First-principles data

compound; symmetry; method; result
CsMnWBr6; Pmma; r²SCAN+U+rVV10; "maximum atomic magnetic moment μ_max 4.53 Bohr magnetons; net magnetization 0.00 T"
PtCuAl2; P3m1, #156; PBEsol; "near-Fermi-level density of states (DOS, window half-width ≈ 0.2 eV) 0.350 states/eV per atom; Hill shear modulus 43.43 GPa; aggregate Young's modulus Y (VRH) 117.9 GPa; elastic stiffness coefficient c11 182.8 GPa; elastic stiffness coefficient c12 108.6 GPa; elastic stiffness coefficient c13 100.0 GPa"
CsBiSn2O6; P4/mmm; PBE; "mass per unit volume 6.10 g/cm^3; decomposition energy (negative if stable) 151 meV per atom; cohesive energy Ec 4.18 eV per atom"
BaNb2O6; P-3c1; r2SCAN; E_form -3.11 eV per atom